Simulation summary

Mn5Cr4O12 (manganese chromium oxide) [P-1, No. 2]
functional: r²SCAN+U shifted to the HSE06 gap
computed excess of the optical onset over the energy gap: 0.30 eV
photon energy at which the direct absorption coefficient reaches 10 μm⁻¹: 5.02 eV
absorption coefficient at 589 nm from direct transitions: 0.00 per μm
limiting efficiency of a 0.5-micrometre-thick solar cell based on the direct absorption spectrum: 10.2 %

TiCr2La2BaO9 [Cmmm, No. 65], (110) slab, top layer BaO, then CrO2, from the bulk band edges
functional: DFT-HSE06
surface ionization potential (IP): 3.60 eV

half-Heusler RhScTe, temperature: 300 K
functional: DFT-r2SCAN
frequency at which the normalised accumulated lattice thermal conductivity for 100 nm crystallites reaches 50%: 87 cm^-1
frequency at which the normalised accumulated lattice thermal conductivity for 100 nm crystallites reaches 90%: 142 cm^-1

Ca3LaRh4Sn8 [Cm]
functional: DFT-r2SCAN
minimum first-shell distance around La: 3.044 Å
longest La–X distance (X = first-shell neighbor): 3.568 Å

Na2AuP (sodium gold phosphide) [Cmcm, No. 63]
functional: DFT-r2SCAN
effective electron mass in the c direction: 0.078 m_0
m_e* along a: 0.51 m_0
electron effective mass m_e* along the b direction: 0.63 m_0

KLiZnO2 (potassium lithium zinc oxide) [C2/m, No. 12]
functional: DFT-r2SCAN
Fröhlich α (electrons): 2.21
conduction-band polaron binding energy: 118 meV
polaron effective mass m*_p (electron): 0.62 m_0
hole Fröhlich coupling constant: 5.26
E_b (hole polaron): 295 meV
average longitudinal optical (LO) phonon energy: 52 meV

Ta4Nb3C6 (tantalum niobium carbide) [R3, No. 146], oxygen dissolved at low concentration
functional: DFT-r2SCAN
E_sol(O_C): -2.14 eV
solution energy of O on the C site at saturation: 1.81 eV
change in supercell volume on replacing one carbon atom with oxygen: -1.1 Å^3

C10H18CaCl2N2O4 [P21/c]
functional: r²SCAN + spin-orbit coupling
valence-band spin splitting: 0.00 meV
k-linear spin-splitting coefficient of the valence band: 0.00 eV Å
conduction-band spin splitting Δ_c: 0.00 meV
coefficient α of the linear-in-k spin splitting in the conduction band: 0.00 eV Å

Ba6AsP3 [R3], holes
functional: r²SCAN + spin-orbit coupling
remark: The undoped crystal's own electrons and holes change the coefficient by 10 μV/K or more up to 10¹⁸ per cm³ at 900 K, and the second set's often at heavier doping and lower temperature too. Those values hang on the gap, and on giving electrons and holes the same relaxation time. r2SCAN usually makes a gap too narrow. HSE06 gives these bands a gap of 1.43 eV
thermopower S with 1e+18 carriers/cm³ at 900 K: 449 μV K⁻¹
thermopower S with 1e+19 carriers/cm³ at 900 K: 610 μV K⁻¹
thermopower S with 1e+20 carriers/cm³ at 900 K: 416 μV K⁻¹
thermopower S with 1e+21 carriers/cm³ at 900 K: 220 μV K⁻¹

AuLa4SeS2 [P2/m, No. 10]
functional: r²SCAN+rVV10
absorptive part of the interband relative permittivity at 0.5 eV: 44
absorptive part of the interband relative permittivity at 0.75 eV: 32
absorptive part of the interband relative permittivity at 1 eV: 29
absorptive part of the interband relative permittivity at 1.25 eV: 20
absorptive part of the interband relative permittivity at 1.5 eV: 13
absorptive part of the interband relative permittivity at 2 eV: 4.3

intermetallic ZrPdCuAl [P6_3mc, No. 186]
functional: DFT-r2SCAN
Cu–Al nearest-neighbor distance: 2.56 Å
Pd–Al nearest-neighbor distance: 2.56 Å
Zr–Cu nearest-neighbor distance: 2.74 Å

CuZnS2 (copper zinc sulfide) [P-4m2, No. 115]
functional: DFT-r2SCAN
(ρλ)_max (worst transport axis): 21.3 ×10⁻¹⁶ Ω m²
transport spin polarisation: -3 %